Simulation summary

Within DFT-HSE06, InGaPBi (P3m1) (remark: without LO-TO splitting) is found to have a top optical phonon of 324 cm-1.